At the Boltzmann equation in r2SCAN+rVV10 level, Mo₂TeSe₃ [P3m1, No. 156] shows a proportion of κ_L due to wave-like phonon tunnelling at 300 K (Boltzmann equation, r2SCAN) of 0.16 %, an anisotropy factor κ_lat(max)/κ_lat(min) at T = 300 K from the BTE with the r2SCAN meta-GGA of 21.84, a smallest principal value of the lattice thermal conductivity tensor at 300 K from the Boltzmann transport equation with r²SCAN of 1.75 W/(m·K), a mean relative phonon linewidth at 300 K (BTE, r2SCAN) of 0.34 % and a BTE-calculated mean phonon thermal conductivity κ_ph at 300 K using the r²SCAN functional of 26.14 W/(m·K).
According to Boltzmann equation in r2SCAN, Y3RuO6 [R-3] has a proportion of κ_L due to wave-like phonon tunnelling at 300 K (Boltzmann equation, r2SCAN) of 6.22 % and a mean relative phonon linewidth at 300 K (BTE, r2SCAN) of 1.69 %.
At the Boltzmann equation in r2SCAN level, grossite (CaAl₄O₇) shows a proportion of κ_L due to wave-like phonon tunnelling at 300 K (Boltzmann equation, r2SCAN) of 7.00 %, a ratio of the largest to the smallest principal lattice thermal conductivity at 300 K calculated with r2SCAN of 1.53, a smallest principal value of the lattice thermal conductivity tensor at 300 K calculated with the r²SCAN functional of 7.98 W/(m·K), a mean relative phonon linewidth at 300 K (r2SCAN) of 1.2 % and a BTE-calculated mean phonon thermal conductivity κ_ph at 300 K using the r²SCAN functional of 9.66 W/(m·K).
According to Boltzmann equation in r2SCAN, KSi [I41/acd] has a proportion of κ_L due to wave-like phonon tunnelling at 300 K (Boltzmann equation, r2SCAN) of 34.93 %, an anisotropy factor κ_lat(max)/κ_lat(min) at T = 300 K from the BTE with the r2SCAN meta-GGA of 1.16, a smallest principal value of the lattice thermal conductivity tensor at 300 K from the Boltzmann transport equation with r²SCAN of 0.59 W/(m·K), a mean relative phonon linewidth at 300 K (BTE, r2SCAN) of 3.40 % and a BTE-calculated mean phonon thermal conductivity κ_ph at 300 K using the r²SCAN functional of 0.66 W/(m·K).
According to Boltzmann equation in r2SCAN, CsTlO2 [P63/mmc] has a proportion of κ_L due to wave-like phonon tunnelling at 300 K (Boltzmann equation, r2SCAN) of 8.77 %, an anisotropy factor κ_lat(max)/κ_lat(min) at T = 300 K from the BTE with the r2SCAN meta-GGA of 1.59, a smallest principal value of the lattice thermal conductivity tensor at 300 K from the Boltzmann transport equation with r²SCAN of 2.20 W/(m·K), a mean relative phonon linewidth at 300 K (BTE, r2SCAN) of 5.61 % and a lattice thermal conductivity (κ_xx + κ_yy + κ_zz)/3 at 300 K in r2SCAN of 3.06 W/(m·K).
At the Boltzmann equation in r2SCAN level, spinel CoMn₂O₄ shows a proportion of κ_L due to wave-like phonon tunnelling at 300 K (Boltzmann equation, r2SCAN) of 3.16 % and a mean relative phonon linewidth at 300 K (BTE, r2SCAN) of 1.51 %.
According to Boltzmann equation in r2SCAN+rVV10, tetradymite (Bi2Te2S) [R-3m] has a proportion of κ_L due to wave-like phonon tunnelling at 300 K (Boltzmann equation, r2SCAN) of 5.00 %, an anisotropy factor κ_lat(max)/κ_lat(min) at T = 300 K from the BTE with the r2SCAN meta-GGA of 3.46, a lowest directional κ_L at 300 K (r2SCAN+vdW) of 0.79 W/(m·K), an average frequency-normalised phonon broadening at 300 K from r2SCAN including dispersion interactions of 2.9 % and a BTE-calculated mean phonon thermal conductivity κ_ph at 300 K using the r²SCAN functional of 2.07 W/(m·K).
According to Boltzmann equation in r2SCAN, Mg₂Ge₃O₈ [C2/m, No. 12] has a proportion of κ_L due to wave-like phonon tunnelling at 300 K (Boltzmann equation, r2SCAN) of 2.52 %, an anisotropy factor κ_lat(max)/κ_lat(min) at T = 300 K from the BTE with the r2SCAN meta-GGA of 1.73, a smallest principal value of the lattice thermal conductivity tensor at 300 K from the Boltzmann transport equation with r²SCAN of 14.25 W/(m·K), a mean relative phonon linewidth at 300 K (r2SCAN) of 1.4 % and a lattice thermal conductivity (κ_xx + κ_yy + κ_zz)/3 at 300 K in r2SCAN of 19.14 W/(m·K).
According to Boltzmann equation in r2SCAN, iridarsenite (IrAs₂) has a proportion of κ_L due to wave-like phonon tunnelling at 300 K (Boltzmann equation, r2SCAN) of 0.21 %, an anisotropy factor κ_lat(max)/κ_lat(min) at T = 300 K from the BTE with the r2SCAN meta-GGA of 1.14, a smallest principal value of the lattice thermal conductivity tensor at 300 K from the Boltzmann transport equation with r²SCAN of 27.47 W/(m·K), a mean relative phonon linewidth at 300 K (r2SCAN) of 0.2 % and a lattice thermal conductivity (κ_xx + κ_yy + κ_zz)/3 at 300 K in r2SCAN of 29.83 W/(m·K).
According to Boltzmann equation in r2SCAN, chalcopyrite CuBSe₂ has a proportion of κ_L due to wave-like phonon tunnelling at 300 K (Boltzmann equation, r2SCAN) of 2.64 %, an anisotropy factor κ_lat(max)/κ_lat(min) at T = 300 K from the BTE with the r2SCAN meta-GGA of 1.15, a smallest principal value of the lattice thermal conductivity tensor at 300 K calculated with the r²SCAN functional of 6.90 W/(m·K), a mean relative phonon linewidth at 300 K (BTE, r2SCAN) of 1.38 % and a BTE-calculated mean phonon thermal conductivity κ_ph at 300 K using the r²SCAN functional of 7.26 W/(m·K).
According to Boltzmann equation in r2SCAN, wolframite InTaO₄ [P2/c, No. 13] has a proportion of κ_L due to wave-like phonon tunnelling at 300 K (Boltzmann equation, r2SCAN) of 2.60 %, an anisotropy factor κ_lat(max)/κ_lat(min) at T = 300 K from the BTE with the r2SCAN meta-GGA of 1.68, a smallest principal value of the lattice thermal conductivity tensor at 300 K from the Boltzmann transport equation with r²SCAN of 9.54 W/(m·K), a mean relative phonon linewidth at 300 K (BTE, r2SCAN) of 1.42 % and a BTE-calculated mean phonon thermal conductivity κ_ph at 300 K using the r²SCAN functional of 12.76 W/(m·K).
At the Boltzmann equation in r2SCAN level, wurtzite-derived Zn₂PN₃ shows a proportion of κ_L due to wave-like phonon tunnelling at 300 K (Boltzmann equation, r2SCAN) of 0.64 %, a ratio of the largest to the smallest principal lattice thermal conductivity at 300 K calculated with r2SCAN of 1.3, a smallest principal value of the lattice thermal conductivity tensor at 300 K calculated with the r²SCAN functional of 26.88 W/(m·K), a mean relative phonon linewidth at 300 K (r2SCAN) of 1.1 % and a BTE-calculated mean phonon thermal conductivity κ_ph at 300 K using the r²SCAN functional of 30.07 W/(m·K).
At the Boltzmann equation in r2SCAN level, SrLa2Te4 [I-42d] shows a proportion of κ_L due to wave-like phonon tunnelling at 300 K (Boltzmann equation, r2SCAN) of 17.36 %, an anisotropy factor κ_lat(max)/κ_lat(min) at T = 300 K from the BTE with the r2SCAN meta-GGA of 1.03, a smallest principal value of the lattice thermal conductivity tensor at 300 K from the Boltzmann transport equation with r²SCAN of 1.02 W/(m·K), a mean relative phonon linewidth at 300 K (r2SCAN) of 1.9 % and a BTE-calculated mean phonon thermal conductivity κ_ph at 300 K using the r²SCAN functional of 1.03 W/(m·K).
According to Boltzmann equation in r2SCAN+rVV10, AgZn2InTe4 [I-42m] has a proportion of κ_L due to wave-like phonon tunnelling at 300 K (Boltzmann equation, r2SCAN) of 2.38 %, an anisotropy factor κ_lat(max)/κ_lat(min) at T = 300 K from the BTE with the r2SCAN meta-GGA of 1.12, a smallest principal value of the lattice thermal conductivity tensor at 300 K from the Boltzmann transport equation with r²SCAN of 3.37 W/(m·K), a mean relative phonon linewidth at 300 K (BTE, r2SCAN) of 1.80 % and a direction-averaged lattice thermal conductivity κ_L at 300 K from dispersion-corrected r2SCAN of 3.65 W/(m·K).
At the Boltzmann equation in r2SCAN level, Sr3P14 [P21/c] shows a proportion of κ_L due to wave-like phonon tunnelling at 300 K (Boltzmann equation, r2SCAN) of 29.76 %, an anisotropy factor κ_lat(max)/κ_lat(min) at T = 300 K from the BTE with the r2SCAN meta-GGA of 1.66, a smallest principal value of the lattice thermal conductivity tensor at 300 K from the Boltzmann transport equation with r²SCAN of 0.43 W/(m·K), a mean relative phonon linewidth at 300 K (BTE, r2SCAN) of 3.10 % and a BTE-calculated mean phonon thermal conductivity κ_ph at 300 K using the r²SCAN functional of 0.56 W/(m·K).
At the Boltzmann equation in r2SCAN+rVV10 level, HgZn₂SeS₂ [Cmc2₁, No. 36] shows a proportion of κ_L due to wave-like phonon tunnelling at 300 K (Boltzmann equation, r2SCAN) of 5.30 %, an anisotropy factor κ_lat(max)/κ_lat(min) at T = 300 K from the BTE with the r2SCAN meta-GGA of 1.49, a smallest principal value of the lattice thermal conductivity tensor at 300 K from the Boltzmann transport equation with r²SCAN of 1.67 W/(m·K), a mean relative phonon linewidth at 300 K (BTE, r2SCAN) of 2.66 % and a direction-averaged lattice thermal conductivity κ_L at 300 K from dispersion-corrected r2SCAN of 2.01 W/(m·K).
At the Boltzmann equation in r2SCAN level, AgCu₂Sc₃Se₆ [C2/m, No. 12] shows a proportion of κ_L due to wave-like phonon tunnelling at 300 K (Boltzmann equation, r2SCAN) of 28.00 %, an anisotropy factor κ_lat(max)/κ_lat(min) at T = 300 K from the BTE with the r2SCAN meta-GGA of 1.52, a smallest principal value of the lattice thermal conductivity tensor at 300 K from the Boltzmann transport equation with r²SCAN of 0.71 W/(m·K), a mean relative phonon linewidth at 300 K (BTE, r2SCAN) of 6.90 % and a BTE-calculated mean phonon thermal conductivity κ_ph at 300 K using the r²SCAN functional of 0.93 W/(m·K).
At the Boltzmann equation in r2SCAN level, GaAl3P4 [P-43m] shows a proportion of κ_L due to wave-like phonon tunnelling at 300 K (Boltzmann equation, r2SCAN) of 0.60 %, an anisotropy factor κ_lat(max)/κ_lat(min) at T = 300 K from the BTE with the r2SCAN meta-GGA of 1.00, a smallest principal value of the lattice thermal conductivity tensor at 300 K from the Boltzmann transport equation with r²SCAN of 48.99 W/(m·K), a mean relative phonon linewidth at 300 K (BTE, r2SCAN) of 0.36 % and a lattice thermal conductivity (κ_xx + κ_yy + κ_zz)/3 at 300 K in r2SCAN of 49.0 W/(m·K).
According to Boltzmann equation in r2SCAN+D4, ZrS₃ [P2₁/m, No. 11] has a proportion of κ_L due to wave-like phonon tunnelling at 300 K (Boltzmann equation, r2SCAN) of 0.96 %, a BTE-calculated mean phonon thermal conductivity κ_ph at 300 K using the r²SCAN functional of 12.07 W/(m·K), an average frequency-normalised phonon broadening at 300 K from r2SCAN including dispersion interactions of 1.1 %, a smallest principal value of the lattice thermal conductivity tensor at 300 K from the Boltzmann transport equation with r²SCAN of 1.45 W/(m·K) and a r2SCAN+rVV10 anisotropy ratio (max/min) of the lattice thermal conductivity at 300 K of 16.1.